## Bi$_{3}$S$_{3}$Se (P2$_{1}$/m), p-type conduction
HSE06 with spin–orbit coupling results
thermoelectric power (TEP) at 300 K with doping of 1e+18 per cubic centimetre: -2 μV K⁻¹
thermoelectric power (TEP) at 300 K with doping of 1e+19 per cubic centimetre: -2 μV K⁻¹
thermoelectric power (TEP) at 300 K with doping of 1e+20 per cubic centimetre: -2 μV K⁻¹
thermoelectric power (TEP) at 300 K with doping of 1e+21 per cubic centimetre: -9 μV K⁻¹

## FeSbSe (P2$_{1}$/c), free carriers (electrons)
r2SCAN with spin–orbit coupling results
remark: The undoped crystal's own electrons and holes change the coefficient by 10 μV/K or more up to 10¹⁹ per cm³ at 600 K and up to 10²⁰ at 900 K, and the second set's often at heavier doping and lower temperature too. Those values hang on the gap, and on giving electrons and holes the same relaxation time. r2SCAN usually makes a gap too narrow
thermoelectric power (TEP) at 300 K with doping of 1e+18 per cubic centimetre: -734 μV K⁻¹
thermoelectric power (TEP) at 300 K with doping of 1e+19 per cubic centimetre: -535 μV K⁻¹
thermoelectric power (TEP) at 300 K with doping of 1e+20 per cubic centimetre: -338 μV K⁻¹
thermoelectric power (TEP) at 300 K with doping of 1e+21 per cubic centimetre: -149 μV K⁻¹

## LaOSe (Cmce), p-type conduction
r2SCAN with spin–orbit coupling results
remark: The undoped crystal's own electrons and holes change the coefficient by 10 μV/K or more up to 10¹⁹ per cm³ at 900 K, and the second set's often at heavier doping and lower temperature too. Those values hang on the gap, and on giving electrons and holes the same relaxation time. r2SCAN usually makes a gap too narrow. HSE06 gives these bands a gap of 1.38 eV
thermoelectric power (TEP) at 300 K with doping of 1e+18 per cubic centimetre: 522 μV K⁻¹
thermoelectric power (TEP) at 300 K with doping of 1e+19 per cubic centimetre: 324 μV K⁻¹
thermoelectric power (TEP) at 300 K with doping of 1e+20 per cubic centimetre: 132 μV K⁻¹
thermoelectric power (TEP) at 300 K with doping of 1e+21 per cubic centimetre: 17 μV K⁻¹

## lanthanum oxyselenide (P$\bar{3}$m1), free carriers (electrons)
r2SCAN with spin–orbit coupling results
thermoelectric power (TEP) at 300 K with doping of 1e+18 per cubic centimetre: -571 μV K⁻¹
thermoelectric power (TEP) at 300 K with doping of 1e+19 per cubic centimetre: -374 μV K⁻¹
thermoelectric power (TEP) at 300 K with doping of 1e+20 per cubic centimetre: -191 μV K⁻¹
thermoelectric power (TEP) at 300 K with doping of 1e+21 per cubic centimetre: -71 μV K⁻¹

## Sr2GeTe2S2 (P21/m), electrons
HSE06 with spin–orbit coupling results
thermoelectric power (TEP) at 300 K with doping of 1e+18 per cubic centimetre: -412 μV K⁻¹
thermoelectric power (TEP) at 300 K with doping of 1e+19 per cubic centimetre: -221 μV K⁻¹
thermoelectric power (TEP) at 300 K with doping of 1e+20 per cubic centimetre: -74 μV K⁻¹
thermoelectric power (TEP) at 300 K with doping of 1e+21 per cubic centimetre: -32 μV K⁻¹

## magnesium palladium fluoride (MgPdF$_{6}$) (R$\bar{3}$), p-type conduction
HSE06 with spin–orbit coupling results
remark: The holes are so heavy that they may hop rather than move in bands, which the calculation assumes
thermoelectric power (TEP) at 300 K with doping of 1e+18 per cubic centimetre: 779 μV K⁻¹
thermoelectric power (TEP) at 300 K with doping of 1e+19 per cubic centimetre: 580 μV K⁻¹
thermoelectric power (TEP) at 300 K with doping of 1e+20 per cubic centimetre: 383 μV K⁻¹
thermoelectric power (TEP) at 300 K with doping of 1e+21 per cubic centimetre: 190 μV K⁻¹

## K$_{4}$P$_{2}$PdS$_{8}$ (P$\bar{1}$), free carriers (electrons)
r2SCAN with spin–orbit coupling results
thermoelectric power (TEP) at 300 K with doping of 1e+18 per cubic centimetre: -647 μV K⁻¹
thermoelectric power (TEP) at 300 K with doping of 1e+19 per cubic centimetre: -449 μV K⁻¹
thermoelectric power (TEP) at 300 K with doping of 1e+20 per cubic centimetre: -252 μV K⁻¹
thermoelectric power (TEP) at 300 K with doping of 1e+21 per cubic centimetre: -63 μV K⁻¹

## thortveitite-type scandium pyrosilicate, p-type conduction
r2SCAN with spin–orbit coupling results
thermoelectric power (TEP) at 300 K with doping of 1e+18 per cubic centimetre: 710 μV K⁻¹
thermoelectric power (TEP) at 300 K with doping of 1e+19 per cubic centimetre: 512 μV K⁻¹
thermoelectric power (TEP) at 300 K with doping of 1e+20 per cubic centimetre: 316 μV K⁻¹
thermoelectric power (TEP) at 300 K with doping of 1e+21 per cubic centimetre: 149 μV K⁻¹

## wurtz-stannite AgCd$_{2}$GaS$_{4}$, free carriers (electrons)
HSE06 with spin–orbit coupling results
thermoelectric power (TEP) at 300 K with doping of 1e+18 per cubic centimetre: -278 μV K⁻¹
thermoelectric power (TEP) at 300 K with doping of 1e+19 per cubic centimetre: -110 μV K⁻¹
thermoelectric power (TEP) at 300 K with doping of 1e+20 per cubic centimetre: -29 μV K⁻¹

## magnesium beryllium telluride (MgBe$_{2}$Te$_{3}$) (Cc), p-type conduction
r2SCAN with spin–orbit coupling results
thermoelectric power (TEP) at 300 K with doping of 1e+18 per cubic centimetre: 455 μV K⁻¹
thermoelectric power (TEP) at 300 K with doping of 1e+19 per cubic centimetre: 267 μV K⁻¹
thermoelectric power (TEP) at 300 K with doping of 1e+20 per cubic centimetre: 116 μV K⁻¹
thermoelectric power (TEP) at 300 K with doping of 1e+21 per cubic centimetre: 34 μV K⁻¹

## CsBePO4 (Pnma), electrons
HSE06 with spin–orbit coupling results
thermoelectric power (TEP) at 300 K with doping of 1e+18 per cubic centimetre: -390 μV K⁻¹
thermoelectric power (TEP) at 300 K with doping of 1e+19 per cubic centimetre: -201 μV K⁻¹
thermoelectric power (TEP) at 300 K with doping of 1e+20 per cubic centimetre: -66 μV K⁻¹

## hafnium zirconium oxide (HfZr$_{3}$O$_{8}$) (P1), free carriers (electrons)
HSE06 with spin–orbit coupling results
thermoelectric power (TEP) at 300 K with doping of 1e+18 per cubic centimetre: -688 μV K⁻¹
thermoelectric power (TEP) at 300 K with doping of 1e+19 per cubic centimetre: -490 μV K⁻¹
thermoelectric power (TEP) at 300 K with doping of 1e+20 per cubic centimetre: -298 μV K⁻¹
thermoelectric power (TEP) at 300 K with doping of 1e+21 per cubic centimetre: -135 μV K⁻¹

## calcium bismuth oxide (Ca$_{4}$Bi$_{6}$O$_{13}$) (Amm2), free carriers (electrons)
r2SCAN with spin–orbit coupling results
thermoelectric power (TEP) at 300 K with doping of 1e+18 per cubic centimetre: -542 μV K⁻¹
thermoelectric power (TEP) at 300 K with doping of 1e+19 per cubic centimetre: -343 μV K⁻¹
thermoelectric power (TEP) at 300 K with doping of 1e+20 per cubic centimetre: -145 μV K⁻¹
thermoelectric power (TEP) at 300 K with doping of 1e+21 per cubic centimetre: -23 μV K⁻¹

## isokite (CaFMgO$_{4}$P), free carriers (electrons)
HSE06 with spin–orbit coupling results
thermoelectric power (TEP) at 300 K with doping of 1e+18 per cubic centimetre: -401 μV K⁻¹
thermoelectric power (TEP) at 300 K with doping of 1e+19 per cubic centimetre: -211 μV K⁻¹
thermoelectric power (TEP) at 300 K with doping of 1e+20 per cubic centimetre: -69 μV K⁻¹

## In$_{2}$Se$_{3}$TeZn (P1), p-type conduction
r2SCAN with spin–orbit coupling results
thermoelectric power (TEP) at 300 K with doping of 1e+18 per cubic centimetre: 417 μV K⁻¹
thermoelectric power (TEP) at 300 K with doping of 1e+19 per cubic centimetre: 231 μV K⁻¹
thermoelectric power (TEP) at 300 K with doping of 1e+20 per cubic centimetre: 97 μV K⁻¹
thermoelectric power (TEP) at 300 K with doping of 1e+21 per cubic centimetre: 43 μV K⁻¹

## CaGaGe (P63/mmc), holes
HSE06 with spin–orbit coupling results
thermoelectric power (TEP) at 300 K with doping of 1e+18 per cubic centimetre: -16 μV K⁻¹
thermoelectric power (TEP) at 300 K with doping of 1e+19 per cubic centimetre: -16 μV K⁻¹

## AlGaSeTe$_{3}$Zn (P1), p-type conduction
r2SCAN with spin–orbit coupling results
thermoelectric power (TEP) at 300 K with doping of 1e+18 per cubic centimetre: 418 μV K⁻¹
thermoelectric power (TEP) at 300 K with doping of 1e+19 per cubic centimetre: 232 μV K⁻¹
thermoelectric power (TEP) at 300 K with doping of 1e+20 per cubic centimetre: 110 μV K⁻¹
thermoelectric power (TEP) at 300 K with doping of 1e+21 per cubic centimetre: 48 μV K⁻¹

## α-aluminum orthoarsenate, free carriers (electrons)
HSE06 with spin–orbit coupling results
thermoelectric power (TEP) at 300 K with doping of 1e+18 per cubic centimetre: -402 μV K⁻¹
thermoelectric power (TEP) at 300 K with doping of 1e+19 per cubic centimetre: -211 μV K⁻¹
thermoelectric power (TEP) at 300 K with doping of 1e+20 per cubic centimetre: -67 μV K⁻¹

## In2Sn2O7 (Fd-3m), holes
r2SCAN with spin–orbit coupling results
remark: The undoped crystal's own electrons and holes change the coefficient by 10 μV/K or more up to 10¹⁸ per cm³ at 900 K, and the second set's often at heavier doping and lower temperature too. Those values hang on the gap, and on giving electrons and holes the same relaxation time. r2SCAN usually makes a gap too narrow. HSE06 gives these bands a gap of 1.96 eV
thermoelectric power (TEP) at 300 K with doping of 1e+18 per cubic centimetre: 663 μV K⁻¹
thermoelectric power (TEP) at 300 K with doping of 1e+19 per cubic centimetre: 465 μV K⁻¹
thermoelectric power (TEP) at 300 K with doping of 1e+20 per cubic centimetre: 272 μV K⁻¹
thermoelectric power (TEP) at 300 K with doping of 1e+21 per cubic centimetre: 105 μV K⁻¹

## BHO$_{4}$Zn$_{2}$ (P2$_{1}$), p-type conduction
HSE06 with spin–orbit coupling results
thermoelectric power (TEP) at 300 K with doping of 1e+18 per cubic centimetre: 733 μV K⁻¹
thermoelectric power (TEP) at 300 K with doping of 1e+19 per cubic centimetre: 535 μV K⁻¹
thermoelectric power (TEP) at 300 K with doping of 1e+20 per cubic centimetre: 337 μV K⁻¹
thermoelectric power (TEP) at 300 K with doping of 1e+21 per cubic centimetre: 142 μV K⁻¹

## WMo2Te6 (P3m1), electrons
HSE06 with spin–orbit coupling results
thermoelectric power (TEP) at 300 K with doping of 1e+18 per cubic centimetre: -576 μV K⁻¹
thermoelectric power (TEP) at 300 K with doping of 1e+19 per cubic centimetre: -380 μV K⁻¹
thermoelectric power (TEP) at 300 K with doping of 1e+20 per cubic centimetre: -199 μV K⁻¹
thermoelectric power (TEP) at 300 K with doping of 1e+21 per cubic centimetre: -63 μV K⁻¹

## silver vanadium fluoride (AgVF$_{6}$) (P4$_{2}$/mcm), p-type conduction
r2SCAN with spin–orbit coupling results
remark: The undoped crystal's own electrons and holes change the coefficient by 10 μV/K or more up to 10¹⁹ per cm³ at 900 K, and the second set's often at heavier doping and lower temperature too. Those values hang on the gap, and on giving electrons and holes the same relaxation time. r2SCAN usually makes a gap too narrow. HSE06 gives these bands a gap of 2.40 eV; The holes are so heavy that they may hop rather than move in bands, which the calculation assumes
thermoelectric power (TEP) at 300 K with doping of 1e+18 per cubic centimetre: 738 μV K⁻¹
thermoelectric power (TEP) at 300 K with doping of 1e+19 per cubic centimetre: 540 μV K⁻¹
thermoelectric power (TEP) at 300 K with doping of 1e+20 per cubic centimetre: 345 μV K⁻¹
thermoelectric power (TEP) at 300 K with doping of 1e+21 per cubic centimetre: 163 μV K⁻¹

## magnesium aluminum tantalum nitride (Mg$_{2}$AlTaN$_{4}$) (Pmn2$_{1}$), free carriers (electrons)
HSE06 with spin–orbit coupling results
thermoelectric power (TEP) at 300 K with doping of 1e+18 per cubic centimetre: -485 μV K⁻¹
thermoelectric power (TEP) at 300 K with doping of 1e+19 per cubic centimetre: -290 μV K⁻¹
thermoelectric power (TEP) at 300 K with doping of 1e+20 per cubic centimetre: -127 μV K⁻¹
thermoelectric power (TEP) at 300 K with doping of 1e+21 per cubic centimetre: -51 μV K⁻¹

## Zn4V2O9 (P21), electrons
HSE06 results
thermoelectric power (TEP) at 300 K with doping of 1e+18 per cubic centimetre: -655 μV K⁻¹
thermoelectric power (TEP) at 300 K with doping of 1e+19 per cubic centimetre: -456 μV K⁻¹
thermoelectric power (TEP) at 300 K with doping of 1e+20 per cubic centimetre: -258 μV K⁻¹
thermoelectric power (TEP) at 300 K with doping of 1e+21 per cubic centimetre: -62 μV K⁻¹